Computed values

Q: What does HSE06 give for YNi2GeAs (I4mm, no. 107)?
A: The lowest optical phonon at the zone centre (negative if imaginary) is 88.24 cm⁻¹.

Task: estimate the GW (G₀W₀@r2SCAN) result for SrV2O6 (Pnma).
Answer: computed least direct gap 4.78 eV, quasiparticle weight at valence top 0.73, quasiparticle weight at conduction bottom 0.73, computed band gap with spin-orbit coupling 4.74 eV and computed least direct gap with spin-orbit coupling 4.77 eV

Task: estimate the r2SCAN result for Y3MgSc3Se8 (R-3m).
Answer: reflectance (450 nm) 15 %, reflectance (550 nm) 6 %, reflectance (633 nm) 13 % and reflectance (650 nm) 16 %

Task: estimate the r2SCAN result for CuPtAsO6 (P-31c, no. 163).
Answer: formation energy -0.82 eV/atom

Task: estimate the r2SCAN result for W5Ir6Pt (Immm, no. 71).
Answer: mean Bader charge (W) 0.99 e, mean Bader charge (Ir) -0.74 e and mean Bader charge (Pt) -0.54 e

Q: What does r2SCAN give for Hf4Ru5Sn (P4/mmm, no. 123)?
A: The mean Bader basin volume (Hf) is 12.7 Å³, the mean Bader basin volume (Ru) is 20.1 Å³ and the mean Bader basin volume (Sn) is 16.0 Å³.

Task: estimate the r2SCAN result for MgCuAs (P4/nmm, no. 129) (300 K).
Answer: frequency below which heat is carried in 100 nm grains (50%) 58 cm-1 and frequency below which heat is carried in 100 nm grains (90%) 206 cm-1

Q: What does r2SCAN+rVV10 give for Ca2Y3Se6 (C2/m, no. 12)?
A: The plasma frequency is 2.75 eV, the rms Fermi velocity is 5.64 ×10⁵ m/s, the resistivity times mean free path is 37.4 ×10⁻¹⁶ Ω m², the lowest plasma frequency is 2.45 eV, the highest plasma frequency is 2.92 eV and the resistivity times mean free path along best axis is 33.3 ×10⁻¹⁶ Ω m².